DFT results

r2SCAN run on HfPdGa2 in Cmcm finished: 4p-projected electron count per Ga site in the occupied bands = 2.3, Ga 4p-band center vs. EF (occupied states) = -3.89 eV
r2SCAN run on MgCuAu2 in P4/mmm finished: 3d-projected electron count per Cu site in the occupied bands = 9.8, Cu 3d-band center vs. EF (occupied states) = -2.47 eV, 5d-projected electron count per Au site in the occupied bands = 9.8, Au 5d-band center vs. EF (occupied states) = -4.94 eV
r2SCAN+U run on NiWO4 in C2/m finished: 3d-projected electron count per Ni site in the occupied bands = 8.2, normalized first moment of the occupied Ni 3d projected density of states about the VBM = -2.31 eV, 5d-projected electron count per W site in the occupied bands = 3.1, normalized first moment of the occupied W 5d projected density of states about the VBM = -4.24 eV, 2p-projected electron count per O site in the occupied bands = 4.9, normalized first moment of the occupied O 2p projected density of states about the VBM = -2.87 eV
r2SCAN run on CrFeRuGe in F-43m finished: 4s-projected electron count per Ge site in the occupied bands = 1.3, Ge 4s-band center vs. EF (occupied states) = -10.13 eV, 4p-projected electron count per Ge site in the occupied bands = 3.0, Ge 4p-band center vs. EF (occupied states) = -4.79 eV
r2SCAN+U+rVV10 run on Sr2CrO3Br in P4/nmm finished: 3d-projected electron count per Cr site in the occupied bands = 4.1, normalized first moment of the occupied Cr 3d projected density of states about the VBM = -2.40 eV, 2p-projected electron count per O site in the occupied bands = 5.2, normalized first moment of the occupied O 2p projected density of states about the VBM = -2.98 eV, 4p-projected electron count per Br site in the occupied bands = 5.7, normalized first moment of the occupied Br 4p projected density of states about the VBM = -3.37 eV
r2SCAN run on Nb6PtSn in Pm-3 finished: 5p-projected electron count per Sn site in the occupied bands = 2.8, Sn 5p-band center vs. EF (occupied states) = -3.63 eV
r2SCAN+rVV10 run on C16H12O2S2 in P21/c finished: 2p-projected electron count per C site in the occupied bands = 2.7, normalized first moment of the occupied C 2p projected density of states about the VBM = -5.36 eV, 1s-projected electron count per H site in the occupied bands = 0.7, normalized first moment of the occupied H 1s projected density of states about the VBM = -6.03 eV, 2p-projected electron count per O site in the occupied bands = 4.1, normalized first moment of the occupied O 2p projected density of states about the VBM = -4.93 eV
r2SCAN run on La2Rh3PtSi4 in P-4m2 finished: 5d-projected electron count per Pt site in the occupied bands = 8.9, Pt 5d-band center vs. EF (occupied states) = -4.34 eV, 3p-projected electron count per Si site in the occupied bands = 2.7, Si 3p-band center vs. EF (occupied states) = -3.60 eV
r2SCAN+rVV10 run on Cs2GeI2Br2 in I4/mmm finished: 5p-projected electron count per Cs site in the occupied bands = 6.0, normalized first moment of the occupied Cs 5p projected density of states about the VBM = -8.01 eV, 4s-projected electron count per Ge site in the occupied bands = 1.9, normalized first moment of the occupied Ge 4s projected density of states about the VBM = -6.92 eV, 4p-projected electron count per Ge site in the occupied bands = 1.8, 5p-projected electron count per I site in the occupied bands = 5.5
r2SCAN run on CuScSnSe3 in C2/m finished: 4p-projected electron count per Se site in the occupied bands = 4.7, normalized first moment of the occupied Se 4p projected density of states about the VBM = -3.55 eV
r2SCAN run on In4Sn4Bi in I4/mmm finished: 5s-projected electron count per In site in the occupied bands = 1.4, In 5s-band center vs. EF (occupied states) = -4.43 eV, 5p-projected electron count per In site in the occupied bands = 1.6, In 5p-band center vs. EF (occupied states) = -4.05 eV, 5s-projected electron count per Sn site in the occupied bands = 1.7, Sn 5s-band center vs. EF (occupied states) = -6.49 eV
r2SCAN run on LaAuGa in Pnma finished: 5d-projected electron count per La site in the occupied bands = 2.1, La 5d-band center vs. EF (occupied states) = -2.47 eV, 4f-projected electron count per La site in the occupied bands = 0.2, La 4f-band center vs. EF (occupied states) = -1.73 eV, 5d-projected electron count per Au site in the occupied bands = 9.5, Au 5d-band center vs. EF (occupied states) = -4.88 eV
r2SCAN+rVV10 run on CsCuHgSe2 in Cmme finished: 5p-projected electron count per Cs site in the occupied bands = 6.0, normalized first moment of the occupied Cs 5p projected density of states about the VBM = -8.62 eV, 3d-projected electron count per Cu site in the occupied bands = 9.8, normalized first moment of the occupied Cu 3d projected density of states about the VBM = -1.44 eV, 5d-projected electron count per Hg site in the occupied bands = 10, normalized first moment of the occupied Hg 5d projected density of states about the VBM = -6.69 eV
r2SCAN run on Li2CaGeO4 in I-42m finished: 4s-projected electron count per Ge site in the occupied bands = 0.5, normalized first moment of the occupied Ge 4s projected density of states about the VBM = -5.99 eV, 4p-projected electron count per Ge site in the occupied bands = 1.0, normalized first moment of the occupied Ge 4p projected density of states about the VBM = -3.28 eV, 2p-projected electron count per O site in the occupied bands = 5.2, normalized first moment of the occupied O 2p projected density of states about the VBM = -1.58 eV
r2SCAN run on PrNi12B6 in Cmc21 finished: 5d-projected electron count per Pr site in the occupied bands = 2.1, Pr 5d-band center vs. EF (occupied states) = -3.05 eV, 3d-projected electron count per Ni site in the occupied bands = 8.8, Ni 3d-band center vs. EF (occupied states) = -2.41 eV, 2p-projected electron count per B site in the occupied bands = 2.7, B 2p-band center vs. EF (occupied states) = -4.54 eV
r2SCAN run on LaMnRuGe2 in I-4m2 finished: 4d-projected electron count per Ru site in the occupied bands = 7.4, Ru 4d-band center vs. EF (occupied states) = -2.28 eV, 4s-projected electron count per Ge site in the occupied bands = 1.4, Ge 4s-band center vs. EF (occupied states) = -9.09 eV, 4p-projected electron count per Ge site in the occupied bands = 2.9, Ge 4p-band center vs. EF (occupied states) = -3.12 eV